Within rVV10, BiPSe3 (space group No. 160) (at p = 3 GPa) is found to have a lowest Γ-point phonon frequency excluding acoustic modes (imaginary reported as negative) of -64.70 cm^-1.